Computed values

orthorhombic CuRb2S4V [Fddd]
functional: rVV10
cell volume: 1681 Å³
number of atoms in the cell: 64

monoclinic O4TeZn [P2/c]
functional: GGA-PBEsol
unit cell volume (12 atoms): 134.3 Å³
volume per atom: 11.19 Å³

rhombohedral BiSiTe3 [R-3]
functional: HSE06+D3
cell volume (hexagonal axes): 932.1 Å³
number of formula units Z: 6

hexagonal CW
functional: r²SCAN
conventional cell volume: 20.80 Å³
number of atoms in the cell: 2

monoclinic FeLiS2 [Cm]
functional: r²SCAN
unit cell volume (Z = 4): 317.1 Å³

1T-Li2NiO2
functional: r2SCAN+U
cell volume V: 41.55 Å³
number of formula units Z: 1
volume per atom: 8.310 Å³

monoclinic HgIn2Te2 [P21/m]
functional: GGA-PBEsol
volume of the conventional unit cell (10 atoms): 297.1 Å³
volume per atom: 29.71 Å³

orthorhombic GaMnSr2Te5 [Cmc21]
functional: r2SCAN+rVV10
unit cell volume: 1148 Å³
number of formula units Z: 4

LiYRhSb [F-43m]
functional: r²SCAN
unit cell volume: 290.4 Å³
number of atoms in the cell: 16

monoclinic O5TeW [P21]
functional: r2SCAN+rVV10
unit-cell volume (14 atoms): 207.9 Å³
volume per atom: 14.85 Å³

monoclinic GePt8Si7 [Pm]
functional: GGA-PBEsol
unit cell volume: 240.9 Å³
number of formula units Z: 1

Ta2IrAl3 [P63/mmc]
functional: r²SCAN
volume of the conventional unit cell (Z = 2): 183.0 Å³

rhombohedral BiFe3Li2O8 [R-3m]
functional: r2SCAN+U
conventional cell volume (hexagonal axes, 42 atoms): 479.6 Å³
volume per atom: 11.42 Å³

C6N4 [P-43m]
functional: rev-vdW-DF2
cell volume: 130.7 Å³
number of formula units Z: 2

monoclinic Ca2KO16RbRe2W2 [P2]
functional: r²SCAN
unit-cell volume (24 atoms): 356.4 Å³
volume per atom: 14.85 Å³

Pt2CuAgGa4 [Pm]
functional: GGA-PBEsol
unit cell volume (8 atoms): 125.8 Å³